DFT results

Zr$_3$Pt$_3$ZnAl$_2$ (space group Amm2) was studied in r²SCAN, where its cell volume V equals 317.5 Å³, its number of atoms in the cell equals 18 and its volume per atom equals 17.64 Å³.